Computed values

We ran r²SCAN on Au2PbBi (Amm2) and found that its convex hull distance ΔE_hull is 19 meV/atom, its E_coh is 3.04 eV per atom, its DOS at the Fermi level is 0.42 per eV per atom, its Sommerfeld constant without mass enhancement is 3.96 mJ/(mol K²), its crystallographic density D_x is 13.83 g/cm^3 and its formation energy per atom including spin-orbit coupling is 0.003 eV per atom.
We ran r²SCAN on Y3Ni2AuIn3 (P-62m) and found that its convex hull distance ΔE_hull is 38 meV/atom, its E_coh is 4.20 eV per atom, its DOS at the Fermi level is 0.57 per eV per atom, its Sommerfeld constant without mass enhancement is 11.97 mJ/(mol K²), its crystallographic density D_x is 8.10 g/cm^3 and its formation energy per atom including spin-orbit coupling is -0.626 eV per atom.
When Ge2Te2Se (Cmc21) is calculated with r2SCAN+rVV10, the convex hull distance ΔE_hull is 79 meV/atom, the E_coh is 3.22 eV per atom, the DOS at the Fermi level is 0.45 per eV per atom, the Sommerfeld constant without mass enhancement is 5.25 mJ/(mol K²), the crystallographic density D_x is 6.09 g/cm^3 and the formation energy per atom including spin-orbit coupling is -0.053 eV per atom.
We ran r²SCAN on GdCrB4 (Pbam) and found that its convex hull distance ΔE_hull is 0.0 meV/atom, its E_coh is 6.03 eV per atom, its DOS at the Fermi level is 0.05 per eV per atom, its Sommerfeld constant without mass enhancement is 0.72 mJ/(mol K²) and its crystallographic density D_x is 6.98 g/cm^3.